First-principles data

Compound; Symmetry; Case; Functional; Remark; Result; experimental value
BaZn2O3; Cmc21; -; r²SCAN; -; formation energy -2.05 eV atom⁻¹; -
chromium iridium boride Cr2Ir3B5; Imm2, orthorhombic; -; r²SCAN; -; formation energy -0.28 eV atom⁻¹; -
AlPS2TeSe; P1; 1 + 1 superlattice; r²SCAN; -; "volumetric mass density 3.368 g cm⁻³; avg. NN distance r_NN 2.194 Å; length of lattice vector a 5.842 Å; length of lattice vector b 5.994 Å; unit cell dimension c 6.039 Å; mean Se–neighbor distance (2 nearest neighbors) 2.324 Å"; -
La2CoPdC; P4/mmm; -; r²SCAN; -; "C11 171 GPa; C12 61.9 GPa; C13 30.5 GPa; C33 254 GPa; C44 15.8 GPa; C66 36.3 GPa"; -
intermetallic Tb2Co2In; Cmmm, orthorhombic; -; r2SCAN+DMFT at 600 K with a fixed double counting; 4f levels left out; "visible light transmittance of a 10 nm metal film (DMFT) 25 %; paramagnetic gap from the DMFT optics calculation 0.0 eV; DMFT optical conductivity integrated up to 0.5 eV, normalized to the band-structure value 104 %; α(5000 nm) from DMFT 28.9 per μm; DMFT reflectance at 5000 nm 85 %; solar absorptance α_s of a planar surface (DMFT) 39.5 %"; -
rhodium platinum boride RhPt5B3; C2/m, monoclinic; -; r²SCAN; -; principal EFG component V_zz at the Rh site 1.63 ×10²¹ V/m²; -
FrGaSSe; P-1, triclinic; -; HSE06; -; calculated direct gap E_g,dir 3.578 eV; -
AlSb; F-43m; -1.5% biaxial strain in the (110) plane; PBEsol; -; "frequency of the lowest Γ-point optical mode (negative values denote imaginary frequencies) 317.0 cm⁻¹; ε_∞ (isotropic average) 11.85; static refractive index n(0) averaged over directions 3.442"; "unstrained AlSb (F-43m): electronic permittivity = 10.2 (optical dielectric constant); unstrained AlSb (zincblende, F-43m): refractive index = 3.4 (at 785 nm)"